First-principles data

## IrSn<sub>8</sub>Ga<sub>15</sub>O<sub>40</sub> [Pm, No. 6]
r²SCANh results
unit cell volume (64 atoms): 757.8 Å³
volume per atom: 11.84 Å³

## Mo<sub>4</sub>Zr<sub>4</sub>SiGe<sub>3</sub> [Pm, No. 6]
r2SCAN meta-GGA results
volume of the conventional unit cell: 207.7 Å³
number of formula units Z: 1
volume per atom: 17.31 Å³